{"compound": "L12 SnPd3", "space_group": "Pm-3m", "method": "vdW-DF-C09", "conventional cell volume [Å³]": 63.58, "number of formula units Z": 1}
{"compound": "double perovskite NbLuSr2O6", "method": "r²SCAN", "conventional cell volume (20 atoms) [Å³]": 275.4}
{"compound": "SnHg2GeSb3P", "space_group": "P1", "method": "GGA-PBEsol", "conventional cell volume (8 atoms) [Å³]": 240.9}
{"compound": "Rb2B4O5(OH)4·H2O", "space_group": "P-1", "method": "r²SCAN", "conventional cell volume [Å³]": 477.0, "number of atoms in the cell": 44}
{"compound": "Zr2HfGeO8", "space_group": "P-42m", "method": "vdW-DF3-opt2", "conventional cell volume [Å³]": 129.4, "number of atoms in the cell": 12}
{"compound": "GaRu3Ge2", "space_group": "P4/mmm", "method": "r²SCAN", "conventional cell volume (Z = 1) [Å³]": 81.24}
{"compound": "WLa2O6", "space_group": "P21/c", "method": "r²SCAN", "conventional cell volume [Å³]": 274.7, "number of formula units Z": 2}
{"compound": "Co4ScSi", "space_group": "P-6m2", "method": "GGA-PBE", "conventional cell volume [Å³]": 78.22, "number of atoms in the cell": 6}
{"compound": "TiMgRbBr6", "space_group": "C2/c", "method": "r2SCAN+U+rVV10", "conventional cell volume (Z = 4) [Å³]": 1203}
{"compound": "NiAg3In8", "space_group": "P422", "method": "SevenNet-0 (machine-learned potential)", "conventional cell volume (12 atoms) [Å³]": 267.6}
{"compound": "SnInCu3Se2", "space_group": "R-3m", "method": "r²SCAN", "conventional cell volume (hexagonal axes, 21 atoms) [Å³]": 405.7}
{"compound": "LiAsI4", "space_group": "C2/m", "method": "LDA", "conventional cell volume (Z = 2) [Å³]": 369.5}
{"compound": "InCuC2O6", "space_group": "R-3", "method": "r²SCAN", "conventional cell volume (hexagonal axes, 30 atoms) [Å³]": 312.9}
{"compound": "CoFe2LuC", "space_group": "P4/mmm", "method": "r2SCAN+rVV10", "conventional cell volume [Å³]": 62.15, "number of formula units Z": 1}
{"compound": "Ir3Ge2", "space_group": "P-3m1", "method": "PET-OMat-S (machine-learned potential)", "conventional cell volume (5 atoms) [Å³]": 78.62, "volume per atom [Å³]": 15.72}
{"compound": "La4O3", "space_group": "I4/mmm", "method": "r²SCAN", "conventional cell volume [Å³]": 277.6, "number of formula units Z": 2, "volume per atom [Å³]": 19.83}
{"compound": "NiNdSi2", "space_group": "Cmcm", "method": "r²SCAN", "conventional cell volume [Å³]": 274.7, "number of atoms in the cell": 16}
{"compound": "cubic TiCaO3", "space_group": "Pm-3m", "method": "GGA-PBE", "conventional cell volume [Å³]": 58.32, "number of formula units Z": 1}
{"compound": "DySO4F", "space_group": "Pnma", "method": "r²SCAN", "conventional cell volume [Å³]": 366.5, "number of formula units Z": 4, "volume per atom [Å³]": 13.09}
{"compound": "ZnSiN2", "space_group": "R3m", "method": "optB88-vdW", "conventional cell volume (hexagonal axes) [Å³]": 129.8, "number of atoms in the cell": 12}
{"compound": "GeInSbSe", "space_group": "P3m1", "method": "r2SCAN+D3(BJ)", "conventional cell volume [Å³]": 118.5, "number of formula units Z": 1, "volume per atom [Å³]": 29.62}
{"compound": "Ti2SrBaO6", "space_group": "P4/mmm", "method": "SevenNet-l3i5 (machine-learned potential)", "conventional cell volume (10 atoms) [Å³]": 127.0}
{"compound": "Ruddlesden–Popper SnCs2I2Cl2", "space_group": "I4/mmm", "method": "vdW-DF-cx", "conventional cell volume [Å³]": 582.1, "number of formula units Z": 2}
{"compound": "CsFeC3N3", "space_group": "Fm-3m", "method": "r2SCAN+rVV10", "conventional cell volume (Z = 8) [Å³]": 981.1}
{"compound": "Ge3N4", "space_group": "I-43d", "method": "PET-OMAD-S (machine-learned potential)", "conventional cell volume (28 atoms) [Å³]": 315.8}
{"compound": "Pt3B", "space_group": "P6322", "method": "OFR2", "conventional cell volume [Å³]": 108.5, "number of formula units Z": 2}
{"compound": "SnGa2AgBa", "space_group": "Imm2", "method": "r²SCAN", "conventional cell volume (10 atoms) [Å³]": 248.8}
{"compound": "InBNAs", "space_group": "R3m", "method": "PET-OMat-S (machine-learned potential)", "conventional cell volume (hexagonal axes) [Å³]": 183.0, "number of atoms in the cell": 12}
{"compound": "Sc2FeTl4Sn2", "space_group": "I4/mmm", "method": "HSE", "remark": "doubtful: it relaxed to a cell whose proportions differ from the given one's by over 8%", "conventional cell volume (Z = 2) [Å³]": 450.2, "volume per atom [Å³]": 25.01}
{"compound": "NiAs-type MgSe", "method": "r²SCAN", "conventional cell volume [Å³]": 81.80, "number of formula units Z": 2}
{"compound": "ellisite (Tl3AsS3)", "space_group": "R3m", "method": "GGA-PBEsol", "conventional cell volume (hexagonal axes, 21 atoms) [Å³]": 539.2}
{"compound": "IrTeBr", "space_group": "C2/m", "method": "r2SCAN+rVV10", "conventional cell volume (Z = 4) [Å³]": 311.3}